First-principles data

Q: What does r2SCAN meta-GGA give for Mn5B2P (I4/mcm)?
A: The normalized volume derivative of the magnetic moment, (V/M)(dM/dV) is 0.91 and the bulk modulus under hydrostatic loading is 182 GPa.

Q: What does r2SCAN meta-GGA give for MnFe3Ir12 (P4/mmm)?
A: The normalized volume derivative of the magnetic moment, (V/M)(dM/dV) is 0.89 and the bulk modulus under hydrostatic loading is 300 GPa.

Q: What does r2SCAN meta-GGA give for GaNiPt$_{2}$ (P4/mmm, #123)?
A: The normalized volume derivative of the magnetic moment, (V/M)(dM/dV) is 1.16 and the bulk modulus under hydrostatic loading is 222 GPa.

Q: What does r2SCAN meta-GGA give for Ag$_{6}$F$_{12}$Se (R$\bar{3}$, #148)?
A: The normalized volume derivative of the magnetic moment, (V/M)(dM/dV) is 0.03 and the bulk modulus under hydrostatic loading is 61.6 GPa.

Task: estimate the r2SCAN meta-GGA result for IrO$_{4}$Rh (Cmmm, #65).
Answer: normalized volume derivative of the magnetic moment, (V/M)(dM/dV) 3.01 and bulk modulus under hydrostatic loading 271 GPa

Q: What does r2SCAN meta-GGA give for InMn$_{2}$Pd$_{4}$Sb (R$\bar{3}$m, #166)?
A: The normalized volume derivative of the magnetic moment, (V/M)(dM/dV) is 0.28 and the bulk modulus under hydrostatic loading is 135 GPa.

Task: estimate the r2SCAN meta-GGA result for AlCu$_{4}$Mn (Cmmm, #65).
Answer: normalized volume derivative of the magnetic moment, (V/M)(dM/dV) 0.41 and bulk modulus under hydrostatic loading 141 GPa

Q: What does r2SCAN meta-GGA give for Ca4LaMg5 (P4/mmm)?
A: The normalized volume derivative of the magnetic moment, (V/M)(dM/dV) is 1.25 and the bulk modulus under hydrostatic loading is 27.5 GPa.

Q: What does r2SCAN meta-GGA give for TiPtP (P-62m)?
A: The normalized volume derivative of the magnetic moment, (V/M)(dM/dV) is 2.70 and the bulk modulus under hydrostatic loading is 189 GPa.

Task: estimate the r2SCAN meta-GGA result for CoMg$_{15}$ (P$\bar{6}$m2, #187).
Answer: normalized volume derivative of the magnetic moment, (V/M)(dM/dV) 0.30 and bulk modulus under hydrostatic loading 41.5 GPa

Q: What does r2SCAN meta-GGA give for Eu$_{3}$Ni$_{6}$Si$_{2}$ (Im$\bar{3}$m, #229)?
A: The normalized volume derivative of the magnetic moment, (V/M)(dM/dV) is -0.02 and the bulk modulus under hydrostatic loading is 96.6 GPa.

Q: What does r2SCAN meta-GGA give for Fe$_{4}$Rh (R$\bar{3}$m, #166)?
A: The normalized volume derivative of the magnetic moment, (V/M)(dM/dV) is 0.34 and the bulk modulus under hydrostatic loading is 201 GPa.

Q: What does r2SCAN+U give for ordered Sr$_{1.75}$Ca$_{0.25}$CoFeO$_{6}$ (R3m, #160)?
A: The normalized volume derivative of the magnetic moment, (V/M)(dM/dV) is 0.30 and the bulk modulus under hydrostatic loading is 162 GPa.

Task: estimate the r2SCAN meta-GGA result for Mn2GaV2Se8 (Imm2).
Answer: normalized volume derivative of the magnetic moment, (V/M)(dM/dV) 0.46 and bulk modulus under hydrostatic loading 50.3 GPa

Task: estimate the r2SCAN meta-GGA result for CuFePd$_{4}$ (Cmmm, #65).
Answer: normalized volume derivative of the magnetic moment, (V/M)(dM/dV) 0.05 and bulk modulus under hydrostatic loading 178 GPa

Q: What does r2SCAN meta-GGA give for Fe$_{5}$GaV$_{4}$ (P4/mmm, #123)?
A: The normalized volume derivative of the magnetic moment, (V/M)(dM/dV) is 2.88 and the bulk modulus under hydrostatic loading is 115 GPa.

Task: estimate the r2SCAN meta-GGA result for HfNiRhIn (F-43m).
Answer: normalized volume derivative of the magnetic moment, (V/M)(dM/dV) 4.45 and bulk modulus under hydrostatic loading 172 GPa

Task: estimate the r2SCAN+U result for Fe$_{2}$O$_{7}$PV (Cm, #8).
Answer: normalized volume derivative of the magnetic moment, (V/M)(dM/dV) -0.02 and bulk modulus under hydrostatic loading 117 GPa

Task: estimate the r2SCAN meta-GGA result for Fe$_{2}$Pd (Fd$\bar{3}$m, #227).
Answer: normalized volume derivative of the magnetic moment, (V/M)(dM/dV) 0.43 and bulk modulus under hydrostatic loading 173 GPa

Q: What does r2SCAN meta-GGA give for CoSbY$_{2}$ (P2$_{1}$/m, #11)?
A: The normalized volume derivative of the magnetic moment, (V/M)(dM/dV) is 1.07 and the bulk modulus under hydrostatic loading is 72.0 GPa.

Q: What does r2SCAN meta-GGA give for Al$_{3}$Ce$_{2}$Ge$_{4}$ (Cmce, #64)?
A: The normalized volume derivative of the magnetic moment, (V/M)(dM/dV) is 0.32 and the bulk modulus under hydrostatic loading is 73.2 GPa.

Task: estimate the r2SCAN meta-GGA result for FeS$_{8}$V$_{4}$ (P6$_{3}$/mmc, #194).
Answer: normalized volume derivative of the magnetic moment, (V/M)(dM/dV) 2.59 and bulk modulus under hydrostatic loading 58.0 GPa

Q: What does r2SCAN meta-GGA give for AuFePd$_{6}$ (P4/mmm, #123)?
A: The normalized volume derivative of the magnetic moment, (V/M)(dM/dV) is 0.16 and the bulk modulus under hydrostatic loading is 180 GPa.

Q: What does r2SCAN meta-GGA give for Ni5Ag3 (Cmmm)?
A: The normalized volume derivative of the magnetic moment, (V/M)(dM/dV) is 1.11 and the bulk modulus under hydrostatic loading is 160 GPa.

Task: estimate the r2SCAN+U result for FeO$_{6}$Sr$_{2}$Ta (Fm$\bar{3}$m, #225).
Answer: normalized volume derivative of the magnetic moment, (V/M)(dM/dV) 0.04 and bulk modulus under hydrostatic loading 176 GPa

Q: What does r2SCAN+U give for MnO$_{11}$P$_{4}$ (P2$_{1}$/c, #14)?
A: The normalized volume derivative of the magnetic moment, (V/M)(dM/dV) is 0.00 and the bulk modulus under hydrostatic loading is 33.0 GPa.

Q: What does r2SCAN+rVV10 give for LaFeP (P4/nmm)?
A: The normalized volume derivative of the magnetic moment, (V/M)(dM/dV) is 5.29 and the bulk modulus under hydrostatic loading is 36.3 GPa.

Task: estimate the r2SCAN meta-GGA result for CrGaRhZn (F$\bar{4}$3m, #216).
Answer: normalized volume derivative of the magnetic moment, (V/M)(dM/dV) 0.68 and bulk modulus under hydrostatic loading 154 GPa

Q: What does r2SCAN meta-GGA give for Cr$_{2}$FePd$_{9}$ (P4/mmm, #123)?
A: The normalized volume derivative of the magnetic moment, (V/M)(dM/dV) is 0.47 and the bulk modulus under hydrostatic loading is 172 GPa.

Q: What does r2SCAN meta-GGA give for AgCaFeP (P4/nmm, #129)?
A: The normalized volume derivative of the magnetic moment, (V/M)(dM/dV) is 0.82 and the bulk modulus under hydrostatic loading is 60.1 GPa.

Q: What does r2SCAN meta-GGA give for Fe$_{4}$Ge$_{2}$Tm (P4$_{2}$/mnm, #136) (remark: 4f moments left out)?
A: The normalized volume derivative of the magnetic moment, (V/M)(dM/dV) is 0.71 and the bulk modulus under hydrostatic loading is 124 GPa.

Task: estimate the r2SCAN meta-GGA result for low-temperature Co$_{3}$Sn$_{2}$.
Answer: normalized volume derivative of the magnetic moment, (V/M)(dM/dV) 1.20 and bulk modulus under hydrostatic loading 124 GPa